Q: What does DFT (r2SCAN) give for AlLaNi4 in Cmmm, #65?
A: The La 5d contribution to N(E_F) in states per eV per La atom is 0.33, the La 4f contribution to N(E_F) in states per eV per La atom is 0.037, the Ni 3d contribution to N(E_F) in states per eV per Ni atom is 0.33 and the Al 3p contribution to N(E_F) in states per eV per Al atom is 0.25.

Task: estimate the DFT (r2SCAN) result for CuRh3Zr2 in P-3m1, #164.
Answer: modulus of rigidity (G) 29.4 GPa, E-modulus 83.8 GPa, Poisson ratio 0.43, crystal density 9.68 g/cm3, B 188 GPa and universal anisotropy index A^U 16

Q: What does r2SCAN+rVV10 give for ScGeSbTe4 in R3m?
A: The near-Fermi-level density of states (DOS, window half-width ≈ 0.2 eV) is 0.096 states/eV per atom.

Task: estimate the r2SCAN+U result for Ni2PdF6 in P42/mnm.
Answer: maximum local magnetic moment 1.74 μ_B, spontaneous magnetization 0.00 T and min(E_non-FM) − E_FM -33 meV per magnetic atom

Q: What does r2SCAN+rVV10 give for Th3P4-type Sb4U3?
A: The absolute value of the spin moment μ_S at the U site (SOC included) is 2.20 μ_B and the net μ_spin (SOC) is 2.23 μB per formula unit.

Q: What does DFT (r2SCAN) give for Mg3Pd2In in P4/mmm?
A: The interband ε_2 at 3 eV is 8.4 and the interband ε_2 at 5 eV is 3.6.

Task: estimate the DFT (r2SCAN) result for Ge2LaRu2(101) surface in I4/mmm, #139 (terminated by Ge over Ru).
Answer: surface energy 1.86 J m⁻²

Task: estimate the DFT (r2SCAN) result for F2O5Sc4 in I4cm, #108.
Answer: incompressibility 152 GPa

Task: estimate the hybrid DFT (HSE06) result for boron oxide-II.
Answer: calculated bandgap 10.64 eV
In experiments on B2O3 (phase not stated), the band gap is 9.0 eV.

Q: What does rev-vdW-DF2 give for SrNa2SiS3Se in Cm (remark: doubtful)?
A: The electron effective mass m* is 0.27 m0.

Q: What does DFT-PBEsol give for ordered Ba0.5Ca0.5Pt2BiSb in P2_1/m, #11 (2 + 2 superlattice)?
A: The volume per atom is 24.0 A^3/atom.

Q: What does r2SCAN+U give for NbO24P6Ti3V2 in R3, #146?
A: The electron occupation of the 3d subshell per titanium atom is 2.1, the mean energy of the filled titanium 3d states measured from the valence band edge is -3.61 eV, the electron occupation of the 4d subshell per niobium atom is 2.6, the mean energy of the filled niobium 4d states measured from the valence band edge is -7.30 eV, the electron occupation of the 3d subshell per vanadium atom is 3.4 and the mean energy of the filled vanadium 3d states measured from the valence band edge is -1.21 eV.